DFT results

A15 Mo$_{3}$Ge was studied in DFT (r2SCAN), where its root mean square Fermi velocity equals 6.32 10⁵ m/s, its plasma frequency for light polarized along a equals 5.77 eV, its plasma frequency ω$_{p}$ along b equals 5.77 eV and its c-axis plasma frequency equals 5.77 eV.